Computed values

DFT (r2SCAN) gives Hf₂IrPd in C2/m a cell volume V (Z = 4) of 291.7 Å³.
DFT (r2SCAN) predicts that CdMnSnS₄ in Imma has a cell volume V of 623.0 Å³ and a number of formula units Z of 4.
DFT-PBE predicts that Hf₅Si₃ in P6₃/mcm has a cell volume V (Z = 2) of 296.4 Å³ and a volume per atom of 18.53 Å³.
rigid-ion Morse (force field) gives BaSrZr₂O₆ in Amm2 (remark: doubtful) a cell volume V of 291.6 Å³, a number of formula units Z of 2 and a volume per atom of 14.58 Å³.
TM predicts that SnHg3S4 in P-43m has a cell volume V (Z = 1) of 220.8 Å³ and a volume per atom of 27.60 Å³.
PET-OMAD-S (machine-learned potential) predicts that KCuH₂ in C2/m has a cell volume V of 244.9 Å³ and a number of formula units Z of 4.
hybrid DFT (HSE06) gives Mn₃AuN in P-4m2 a cell volume V (Z = 1) of 69.82 Å³.
DFT-PBEsol predicts that LiMnO2 in Fddd has a cell volume V (64 atoms) of 576.3 Å³.